Q: What does optB86b-vdW give for a sheet of Hf2PtSe3Te3?
A: The ionisation energy is 5.01 eV.

Q: What does r²SCAN+U+rVV10 shifted to the HSE06 gap give for RbMnPdCl6 [Cm, monoclinic]?
A: The refractive index at 589 nm for light polarized along b is 0.38, the principal refractive index at 589 nm (axis close to the bc-plane normal) is 2.27 and the n at 589 nm along the indicatrix axis 4° from the crystallographic c axis is 2.40.

Task: estimate the PET-MAD-S 1.6 (machine-learned potential) result for Ca2Cu3Ga [P63/mmc, hexagonal].
Answer: GH 27.35 GPa, Hill-averaged Young's modulus 71.58 GPa, second-order elastic constant C11 95.54 GPa, second-order elastic constant C12 41.96 GPa, second-order elastic constant C13 41.24 GPa and second-order elastic constant C33 125.3 GPa

Task: estimate the r²SCAN shifted to the HSE06 gap result for YNbNi2Sn2 [Pmn21, orthorhombic].
Answer: index of refraction for a-polarized light (589 nm) 5.26, refractive index at 589 nm for light polarized along b 4.93 and c-axis refractive index at 589 nm 5.10

Task: estimate the HSE06 + spin-orbit coupling result for MgIn2Te2Se2 [C2].
Answer: 900 K conductivity-to-relaxation-time ratio (undoped) 7e-05 ×10¹⁸ per Ω m s

Task: estimate the r²SCAN+rVV10 result for C10H8Cl2F4Hg2O2 [P-1, triclinic].
Answer: mean Bader atomic volume of mercury 24.9 Å3, mean Bader atomic volume of hydrogen 6.3 Å3, mean Bader atomic volume of carbon 8.8 Å3, mean Bader atomic volume of oxygen 14.2 Å3, mean Bader atomic volume of chlorine 30.7 Å3 and mean Bader atomic volume of fluorine 15.3 Å3

Task: estimate the r²SCAN+rVV10 with HSE06 band edges result for Ba5Nb4O15 (0001) deposited on MgAl2O4 (111).
Answer: valence band lineup (Ba5Nb4O15 measured from MgAl2O4) -1.30 eV and conduction band lineup (Ba5Nb4O15 measured from MgAl2O4) -4.47 eV

Task: estimate the r2SCAN result for La2PtCuSi4 [Amm2, orthorhombic].
Answer: Drude plasma frequency 3.37 eV, Fermi velocity vF (rms) 5.88 ×10⁵ m/s, resistivity–mean free path product (ρλ) 27.1 ×10⁻¹⁶ Ω m², minimum plasma frequency 3.12 eV, maximum plasma frequency 3.54 eV and product of bulk resistivity and mean free path (ρ0λ) along the optimal axis 25.1 ×10⁻¹⁶ Ω m²